{"compound": "GaAlSb2", "space_group": "I-42d", "system": "Si on Ga's site, in the growth that favours it most", "method": "r²SCAN+rVV10 with HSE06 band edges", "formation energy with Fermi level in mid gap [eV]": 0.93}
{"compound": "InSb2S4Cl", "space_group": "C2/m", "system": "chlorine vacancy, under the most favorable growth conditions for the defect", "method": "r²SCAN+rVV10 with HSE06 band edges", "remark": "further charges may be stable", "formation energy with Fermi level in mid gap [eV]": 0.89}
{"compound": "orthorhombic lanthanum yttrium oxide", "system": "magnesium replacing lanthanum, under the most favorable growth conditions for the defect", "method": "r²SCAN with HSE06 band edges", "remark": "further charges may be stable", "formation energy with Fermi level in mid gap [eV]": 0.12}
{"compound": "ordered BeGeAs0.5P1.5", "space_group": "C2", "system": "antisite beryllium on the germanium sublattice, under the most favorable growth conditions for the defect", "method": "r²SCAN with HSE06 band edges", "remark": "further charges may be stable", "formation energy with Fermi level in mid gap [eV]": 0.68}